Na2ThF6 (space group P321), electrons by r2SCAN + spin-orbit coupling (remark: The electrons are so heavy that they may hop rather than move in bands, which the calculation assumes) => maximum S²σ/τ at 300 K 6.1 ×10¹⁰ W/(m K² s), maximum S²σ/τ at 600 K 4.7 ×10¹⁰ W/(m K² s), maximum S²σ/τ at 900 K 4.3 ×10¹⁰ W/(m K² s)
MnNbF6 (space group P-1) by r2SCAN+U => shortest Nb–F distance 1.96 Å, shortest Mn–F distance 2.10 Å
BaScS2F (space group P4/mmm) by r2SCAN shifted to the HSE06 gap => computed absorption onset relative to the band gap 0.39 eV, photon energy at which the direct absorption coefficient reaches 10 μm⁻¹ 3.22 eV, linear absorption coefficient (direct transitions, 589 nm) 0.00 per μm, photovoltaic efficiency limit of a 0.5 μm film from direct optical transitions 7.9 %
Cl6H8MnN2 (space group I4/m) by HSE => computed minimum direct band gap 1.92 eV
Bi2HgSn (space group I-42d) by PET-OMat-S (machine-learned potential) => bulk modulus B 31 GPa
C12H22B12Cl12N4 (space group P-1) by r2SCAN+rVV10 => formation energy relative to the convex hull 157 meV per atom, cohesive energy 4.56 eV per atom, density 1.66 g cm⁻³
Mo5Re24 (space group I-43m) by r²SCAN => unscreened plasma energy of the conduction electrons 1.89 eV, solar energy absorption of an opaque layer 36 %, visible light transmittance of a 10 nm film 12 %, mean ε2 over 800–2500 nm (interband only, no Drude term) 67
BaLaCuTiO6 (space group P4/mmm) by r²SCAN => density 6.57 g cm⁻³, ΔE vs. competing phases 18 meV per atom, cohesive energy 5.98 eV per atom, D(EF) 0.05 per eV per atom
CuGa6Mg2 (space group C2/m) by r²SCAN => elastic tensor component C44 10.7 GPa, elastic tensor component C55 9.9 GPa, elastic tensor component C66 10.8 GPa, elastic tensor component C15 5.7 GPa, elastic tensor component C25 -6.8 GPa, elastic tensor component C35 -0.5 GPa
BNSe2Sn2 (space group P21) by HSE => computed band-gap energy 1.59 eV
BaIn3Mg, (100)-oriented film, film thickness ~7 Å by LDA => computed band-gap energy 0.00 eV
Sr2Pt4GeSi3 (space group P-4m2) by r²SCAN => atomic volume 18.6 Å³ per atom
Co3Ge2Si (space group P1) by r²SCAN => Co 3d partial density of states at the Fermi level per eV per Co atom 0.34, Ge 4s partial density of states at the Fermi level per eV per Ge atom 0.008, Ge 4p partial density of states at the Fermi level per eV per Ge atom 0.043, Si 3p partial density of states at the Fermi level per eV per Si atom 0.042
CoFeGaNi (space group F-43m) by HSE => computed Eg (one spin channel) 1.41 eV
Ac4AlTe3 (space group Pm-3m) by r2SCAN+rVV10 => bare plasma frequency ωpl 2.78 eV, Fermi velocity vF (rms) 6.53 ×10⁵ m/s, ρ0λ product 43.0 ×10⁻¹⁶ Ω m²
Au6Ge6Li4Rh (space group Im-3m) by GGA-PBEsol => enthalpy of formation -0.35 eV per atom